MgGaBi (Pnma, orthorhombic) / r2SCAN+rVV10 / states at Fermi level with spin-orbit coupling: 0.16 per eV per atom
Sr2Pd4SnGe3 (P-4m2, tetragonal) / r²SCAN / states at Fermi level with spin-orbit coupling: 0.46 per eV per atom
W2CoRh (P4/mmm) / r²SCAN / states at Fermi level with spin-orbit coupling: 0.46 per eV per atom / cohesive energy with spin-orbit coupling: 6.26 eV/atom
Pd3SnTe (Pmmn, orthorhombic) / r2SCAN+rVV10 / states at Fermi level with spin-orbit coupling: 0.40 per eV per atom
LaMg2SnGe (I4mm, tetragonal) / r²SCAN / states at Fermi level with spin-orbit coupling: 0.48 per eV per atom
Nb2VIr9 (P4/mmm, tetragonal) / r²SCAN / states at Fermi level with spin-orbit coupling: 0.37 per eV per atom / cohesive energy with spin-orbit coupling: 6.86 eV/atom
HfTi2AlN (Cmcm, orthorhombic) / r²SCAN / states at Fermi level with spin-orbit coupling: 0.46 per eV per atom / cohesive energy with spin-orbit coupling: 5.82 eV/atom
MgAu5As (P4/mmm) / r²SCAN / states at Fermi level with spin-orbit coupling: 0.32 per eV per atom
Ti4Ta2C3As3 (C2/c, monoclinic) / r²SCAN / states at Fermi level with spin-orbit coupling: 0.35 per eV per atom
Hf4Pd15In (P4/mmm, tetragonal) / r²SCAN / states at Fermi level with spin-orbit coupling: 0.09 per eV per atom
Y3SiTe2 (Immm, orthorhombic) / r2SCAN+rVV10 / states at Fermi level with spin-orbit coupling: 0.33 per eV per atom
Co4NiPt3 (Immm, orthorhombic) / r²SCAN / states at Fermi level with spin-orbit coupling: 0.75 per eV per atom / cohesive energy with spin-orbit coupling: 4.92 eV/atom
Ti2Fe2Ir2InGa (P-4m2, tetragonal) / r²SCAN / states at Fermi level with spin-orbit coupling: 0.36 per eV per atom
Sc4Ni2Pt (R-3m, rhombohedral) / r²SCAN / states at Fermi level with spin-orbit coupling: 0.62 per eV per atom / cohesive energy with spin-orbit coupling: 4.96 eV/atom
BaAu9In2 (R-3m, rhombohedral) / r²SCAN / states at Fermi level with spin-orbit coupling: 0.37 per eV per atom
PtAg4Au7 (P-1, triclinic) / r²SCAN / states at Fermi level with spin-orbit coupling: 0.25 per eV per atom
Ba5Pt2Au5 (C2/m, monoclinic) / r²SCAN / states at Fermi level with spin-orbit coupling: 0.53 per eV per atom
Pd15PtSn4 (P4/mmm, tetragonal) / r²SCAN / states at Fermi level with spin-orbit coupling: 0.42 per eV per atom
FePt2Ag (P4/mmm, tetragonal) / r²SCAN / states at Fermi level with spin-orbit coupling: 0.38 per eV per atom
NaAuSnTe2 (P2/c, monoclinic) / r2SCAN+rVV10 / states at Fermi level with spin-orbit coupling: 0.09 per eV per atom
Ti3NiPt2 (Cmmm) / r²SCAN / states at Fermi level with spin-orbit coupling: 0.69 per eV per atom / cohesive energy with spin-orbit coupling: 5.57 eV/atom
Hf6RhAl2 (P-62m, hexagonal) / r²SCAN / states at Fermi level with spin-orbit coupling: 0.89 per eV per atom / cohesive energy with spin-orbit coupling: 5.85 eV/atom
SrPtCuSb2 (P4/nmm, tetragonal) / r²SCAN / states at Fermi level with spin-orbit coupling: 0.26 per eV per atom
Y2AuN (Cmcm, orthorhombic) / r²SCAN / states at Fermi level with spin-orbit coupling: 0.47 per eV per atom